We ran r²SCAN+rVV10 on trigonal Bi2Pb2Se2S3 (space group #164) and found that its formation energy per atom is -0.55 eV atom⁻¹. When tetragonal TiZrSi (space group #129) is calculated with mBEEF, the formation energy per atom is -0.41 eV atom⁻¹. We ran r²SCAN+SOC on Sc2AuAl (space group P4/mmm) and found that its formation energy per atom is -0.68 eV atom⁻¹. We ran r²SCAN+rVV10 on triclinic NbNaRb2S4 (space group #2) and found that its formation energy per atom is -1.42 eV atom⁻¹. We ran hybrid DFT (HSE06) on trigonal Cd6SSe4Te (space group #156) (remark: doubtful: it includes the strain energy of another functional's geometry) and found that its formation energy per atom is -0.55 eV atom⁻¹. We ran DFT (PBEsol) on orthorhombic ZrSSe (space group #62) and found that its formation energy per atom is -1.44 eV atom⁻¹. We ran r²SCAN+rVV10 on C2H8Br2N2Zn (space group Ima2) and found that its formation energy per atom is -0.45 eV atom⁻¹. We ran r²SCAN+U on orthorhombic V3CdO7 (space group #62) and found that its formation energy per atom is -2.29 eV atom⁻¹. When VO (space group Pmmn) is calculated with DFT (r2SCAN), the formation energy per atom is -2.23 eV atom⁻¹. In the lab, VO (face-centred cubic, Fm-3m) shows a formation enthalpy of -431.8 kJ/mol (298 K). We ran r²SCAN+rVV10 on tetragonal Sr4GeTe5 (space group #79) and found that its formation energy per atom is -1.59 eV atom⁻¹. When Nb2NiPtGe2 (space group Pmc21) (1 + 1 superlattice) is calculated with PET-OMat-S (machine-learned potential), the formation energy per atom is -0.53 eV atom⁻¹. We ran r²SCAN+rVV10 on triclinic SnRb2O2 (space group #2) and found that its formation energy per atom is -1.56 eV atom⁻¹. When orthorhombic Zn4Ca3Ge4 (space group #71) is calculated with DFT (r2SCAN), the formation energy per atom is -0.50 eV atom⁻¹. When orthorhombic AuCdS2 (space group #65) is calculated with DFT (r2SCAN), the formation energy per atom is -0.38 eV atom⁻¹. When trigonal Mo3Te2Se2S2 (space group #156) is calculated with r²SCAN+rVV10, the formation energy per atom is -0.62 eV atom⁻¹. We ran DFT (PBEsol) on tetragonal Pt4Pd4Mg (space group #139) and found that its formation energy per atom is -0.25 eV atom⁻¹. When monoclinic NiAu2(NH3)2(CN)4 (space group #15) is calculated with r²SCAN+rVV10, the formation energy per atom is -0.01 eV atom⁻¹. We ran SG4 on trigonal Sn2Ge7Si3 (space group #156) and found that its formation energy per atom is 0.08 eV atom⁻¹. When monoclinic GaSc3In2N6 (space group #6) is calculated with DFT (r2SCAN), the formation energy per atom is -1.08 eV atom⁻¹. When orthorhombic Hg2Cd3Te5 (space group #44) is calculated with DFT (PBEsol), the formation energy per atom is -0.29 eV atom⁻¹. We ran DFT (PBEsol) on tetragonal In3AuZr4 (space group #123) and found that its formation energy per atom is -0.44 eV atom⁻¹. When monoclinic C6H16N2O6 (space group #4) is calculated with r²SCAN+rVV10, the formation energy per atom is -0.60 eV atom⁻¹. We ran DFT (r2SCAN) on GaSbSe3 (space group Cc) (remark: doubtful: it includes the strain energy of another functional's geometry) and found that its formation energy per atom is -0.42 eV atom⁻¹. We ran DFT (r2SCAN) on cubic Co7Nb (space group #225) and found that its formation energy per atom is 0.09 eV atom⁻¹. We ran DFT (PBEsol) on monoclinic Ga24Au9La4 (space group #12) and found that its formation energy per atom is -0.43 eV atom⁻¹. When rhombohedral Mg2YLa4 (space group #166) is calculated with DFT (r2SCAN), the formation energy per atom is -0.02 eV atom⁻¹. We ran DFT (PBEsol) on tetragonal AlLiCl4 (space group #82) and found that its formation energy per atom is -1.69 eV atom⁻¹. We ran DFT (r2SCAN) on Nb4ZnInC2 (space group P-6m2) and found that its formation energy per atom is -0.48 eV atom⁻¹. We ran DFT (r2SCAN) on orthorhombic VHf2Nb3GeSi2 (space group #38) and found that its formation energy per atom is -0.54 eV atom⁻¹. When trigonal Sr2BaO3 (space group #164) is calculated with DFT (r2SCAN), the formation energy per atom is -2.93 eV atom⁻¹. We ran AM05 on ScCoAl5 (space group P4/mmm) and found that its formation energy per atom is -0.48 eV atom⁻¹. When Ga4Si9P10Te3 (space group Pm-3) is calculated with r²SCAN+rVV10, the formation energy per atom is -0.19 eV atom⁻¹.